Calculated properties

CaAcZn2 [Fm-3m]
functional: r2SCAN meta-GGA
magnetization M: 0.0 μB per atom

Cs₄Y₃NpS₈ [No. 166]
functional: r2SCAN+rVV10
magnetization M: 0.0 μB per atom

EuGa2Se4 [Fddd]
functional: revPBE+D3
magnetization M: 0.0 μB per atom

NiRh₃Cd₂ [No. 166]
functional: r2SCAN meta-GGA
magnetization M: 0.0 μB per atom